Calculated properties

With r2SCAN+rVV10, we obtain for C<sub>4</sub>H<sub>4</sub>ON<sub>2</sub>S in P-1, #2 a C-projected mean phonon frequency of 884 cm⁻¹, a H-projected mean phonon frequency of 1693 cm⁻¹, an O-projected mean phonon frequency of 484 cm⁻¹, a N-projected mean phonon frequency of 763 cm⁻¹ and a S-projected mean phonon frequency of 246 cm⁻¹.
Calculations on K<sub>3</sub>PuO<sub>4</sub>(OH)<sub>2</sub>·2H<sub>2</sub>O in P2<sub>1</sub>/c, #14 with DFT (r2SCAN) yield a K-projected mean phonon frequency of 126 cm⁻¹, a Pu-projected mean phonon frequency of 159 cm⁻¹, an O-projected mean phonon frequency of 370 cm⁻¹ and a H-projected mean phonon frequency of 1681 cm⁻¹.
Calculations on Ni<sub>4</sub>MgO<sub>8</sub> in R-3m, #166 with r2SCAN+U yield a Mg-projected mean phonon frequency of 357 cm⁻¹, a Ni-projected mean phonon frequency of 338 cm⁻¹ and an O-projected mean phonon frequency of 510 cm⁻¹.
Calculations on PbFe<sub>2</sub>As<sub>2</sub>O<sub>10</sub>H<sub>2</sub> in C2/m, #12 with r2SCAN+U yield a Pb-projected mean phonon frequency of 63 cm⁻¹, a Fe-projected mean phonon frequency of 238 cm⁻¹, a H-projected mean phonon frequency of 1642 cm⁻¹, an As-projected mean phonon frequency of 323 cm⁻¹ and an O-projected mean phonon frequency of 444 cm⁻¹.
With DFT (r2SCAN), we obtain for TaMgLaSrO<sub>6</sub> in Pc, #7 a Sr-projected mean phonon frequency of 139 cm⁻¹, a La-projected mean phonon frequency of 124 cm⁻¹, a Mg-projected mean phonon frequency of 336 cm⁻¹, a Ta-projected mean phonon frequency of 183 cm⁻¹ and an O-projected mean phonon frequency of 412 cm⁻¹.
Calculations on KLaSiC<sub>4</sub>N<sub>8</sub> in P2<sub>1</sub>2<sub>1</sub>2, #18 with DFT (r2SCAN) yield a K-projected mean phonon frequency of 100 cm⁻¹, a La-projected mean phonon frequency of 131 cm⁻¹, a Si-projected mean phonon frequency of 533 cm⁻¹, a C-projected mean phonon frequency of 862 cm⁻¹ and a N-projected mean phonon frequency of 587 cm⁻¹.
Calculations on alpha-AlNa<sub>3</sub>F<sub>6</sub> with DFT (r2SCAN) yield a Na-projected mean phonon frequency of 199 cm⁻¹, an Al-projected mean phonon frequency of 467 cm⁻¹ and a F-projected mean phonon frequency of 304 cm⁻¹.
With DFT (r2SCAN), we obtain for wolframite-type MgWO4 in P2/c a Mg-projected mean phonon frequency of 303 cm⁻¹, a W-projected mean phonon frequency of 197 cm⁻¹ and an O-projected mean phonon frequency of 490 cm⁻¹.
With DFT (r2SCAN), we obtain for TbMn2Si2 in I4/mmm a Tb-projected mean phonon frequency of 107 cm⁻¹, a Mn-projected mean phonon frequency of 200 cm⁻¹ and a Si-projected mean phonon frequency of 297 cm⁻¹.
With DFT (r2SCAN), we obtain for Th(HSO4)2(SO4) in P-1 a Th-projected mean phonon frequency of 118 cm⁻¹, a H-projected mean phonon frequency of 1569 cm⁻¹, a S-projected mean phonon frequency of 694 cm⁻¹ and an O-projected mean phonon frequency of 506 cm⁻¹.
With DFT (r2SCAN), we obtain for VAlO<sub>4</sub> in P-1, #2 an Al-projected mean phonon frequency of 408 cm⁻¹, a V-projected mean phonon frequency of 429 cm⁻¹ and an O-projected mean phonon frequency of 478 cm⁻¹.
With DFT (r2SCAN), we obtain for ZnPtF6 in R-3 a Zn-projected mean phonon frequency of 186 cm⁻¹, a Pt-projected mean phonon frequency of 198 cm⁻¹ and a F-projected mean phonon frequency of 335 cm⁻¹.
With r2SCAN+rVV10, we obtain for ordered CdTe<sub>0.875</sub>Se<sub>0.125</sub> in F-43m, #216 a Cd-projected mean phonon frequency of 95 cm⁻¹, a Te-projected mean phonon frequency of 108 cm⁻¹ and a Se-projected mean phonon frequency of 138 cm⁻¹.
With DFT (r2SCAN), we obtain for Sr<sub>6</sub>CdZrB<sub>6</sub>O<sub>18</sub> in R-3, #148 a Sr-projected mean phonon frequency of 131 cm⁻¹, a Cd-projected mean phonon frequency of 123 cm⁻¹, a Zr-projected mean phonon frequency of 240 cm⁻¹, a B-projected mean phonon frequency of 892 cm⁻¹ and an O-projected mean phonon frequency of 461 cm⁻¹.
Calculations on β-Mo<sub>2</sub>HfO<sub>8</sub> in C2/c, #15 with DFT (r2SCAN) yield a Hf-projected mean phonon frequency of 153 cm⁻¹, a Mo-projected mean phonon frequency of 290 cm⁻¹ and an O-projected mean phonon frequency of 463 cm⁻¹.
Calculations on SnCoCu<sub>2</sub>Se<sub>4</sub> in I-42m, #121 with DFT (r2SCAN) yield a Cu-projected mean phonon frequency of 123 cm⁻¹, a Co-projected mean phonon frequency of 172 cm⁻¹, a Sn-projected mean phonon frequency of 134 cm⁻¹ and a Se-projected mean phonon frequency of 156 cm⁻¹.